Simulation summary

r2SCAN predicts that CuLi2N [P-3m1, No. 164] has a conventional cell volume (Z = 1) of 42.64 Å³ and a volume per atom of 10.66 Å³.

r²SCAN+rVV10 gives PbSb2Te4 [R-3m] a conventional cell volume (hexagonal axes) of 698.0 Å³, a number of atoms in the cell of 21 and a volume per atom of 33.24 Å³.